Computed values

When beta-NaS (temperature: 300) is calculated with self-consistent phonons (a learned potential corrected by PBEsol, on DFT's structure as the potential relaxed it when warm), the vibrational entropy at 300 K (SCPH, PBEsol-corrected ML potential) is 4.04 k_B per atom and the dynamical stabilization temperature (SCPH, PBEsol-corrected potential) is 0.0 K. In experiments on Na2S2 (P-62m), the standard entropy is 25 cal/(mol K) (298 K).
We ran self-consistent phonons (a learned potential corrected by PBEsol, on DFT's structure as the potential relaxed it when warm) on Pd2AgH2 (space group I4/mmm) (temperature: 300) and found that its vibrational entropy at 300 K (SCPH, PBEsol-corrected ML potential) is 128.0 J/(mol K) and its dynamical stabilization temperature (SCPH, PBEsol-corrected potential) is 0.0 K.
We ran self-consistent phonons (a learned potential corrected by PBEsol, on DFT's structure as the potential relaxed it when warm) on NaAg2BiCl6 (space group R-3) (temperature: 300) and found that its vibrational entropy at 300 K (SCPH, PBEsol-corrected ML potential) is 446 J/(mol K) and its dynamical stabilization temperature (SCPH, PBEsol-corrected potential) is 0.0 K.
We ran self-consistent phonons (a learned potential corrected by PBEsol, on DFT's structure as the potential relaxed it when warm) on cubic NiNaKF6 (space group F-43m) (temperature: 300) and found that its vibrational entropy at 300 K (SCPH, PBEsol-corrected ML potential) is 254.7 J/(mol K) and its dynamical stabilization temperature (SCPH, PBEsol-corrected potential) is 310 K.
We ran self-consistent phonons (a learned potential corrected by PBEsol, on DFT's structure as the potential relaxed it when warm) on NaPd2In (space group I4/mmm) (temperature: 300) and found that its vibrational entropy at 300 K (SCPH, PBEsol-corrected ML potential) is 150.4 J/(mol K) and its dynamical stabilization temperature (SCPH, PBEsol-corrected potential) is 0.0 K.
We ran self-consistent phonons (a learned potential corrected by PBEsol, on DFT's structure as the potential relaxed it when warm) on RbMgAs (space group P4/nmm) (temperature: 300) and found that its vibrational entropy at 300 K (SCPH, PBEsol-corrected ML potential) is 116.1 J/(mol K) and its dynamical stabilization temperature (SCPH, PBEsol-corrected potential) is 0.0 K.